DFT results

At the r2SCAN+rVV10 level, Bi$_{2}$SiO$_{5}$(100) deposited on GaAs(110) shows a shortest distance across of 1.88 Å.
At the r2SCAN+rVV10 level, Zn$_{3}$Mo$_{2}$O$_{9}$(001) deposited on Ca$_{2}$Ta$_{2}$O$_{7}$(100) shows a shortest distance across of 1.93 Å and an interface dipole of 0.0492 eV.
At the r2SCAN+rVV10 level, MoB(001) deposited on Bi$_{2}$Al$_{4}$O$_{9}$(010) shows a shortest distance across of 2.40 Å and an interface dipole of 1.27 eV.
At the r2SCAN+rVV10 level, Fm-3m Au(111) on F-43m CuI(111)A, fit 3 shows a shortest distance across of 2.61 Å and an interface dipole of 0.585 eV.